Gd1 O6 Pb2 Sb1 (C2/m) was studied in r2SCAN, where its principal component of the electric field gradient at the lead site equals -5.41 ×10²¹ V/m², its asymmetry parameter η of the Pb EFG tensor equals 0.93, its principal component of the electric field gradient at the gadolinium site equals -9.66 ×10²¹ V/m², its asymmetry parameter η of the Gd EFG tensor equals 0.65, its abs(C_Q) for Gd equals 297 MHz and its highest ν_NQR(Gd) equals 158 MHz.
Within r2SCAN, Ge1 O1 Se2 Sr1 (P212121) is found to have a principal component of the electric field gradient at the strontium site of -6.02 ×10²¹ V/m², an asymmetry parameter η of the Sr EFG tensor of 0.89, an abs(C_Q) for Sr of 44.4 MHz, a highest ν_NQR(Sr) of 6.91 MHz, a principal component of the electric field gradient at the germanium site of 6.06 ×10²¹ V/m² and an asymmetry parameter η of the Ge EFG tensor of 0.85.